First-principles data

[DFT-r2SCAN] V₃FeRu (space group C2/m, No. 12): hull distance = 97 meV atom⁻¹, E_coh = 5.19 eV atom⁻¹, DOS at E_F = 0.74 per eV per atom, bare Sommerfeld coefficient = 8.70 mJ/(mol K²), ρ_calc = 7.96 g/cc
[r2SCAN+rVV10] amorphous (SnO₂)₀.₅(GeO₂)₀.₃(WO₃)₀.₂ (remark: a learned potential made the glass): vibrational entropy (300 K) = 2.43 k_B per atom, E_ZPE = 73.4 meV atom⁻¹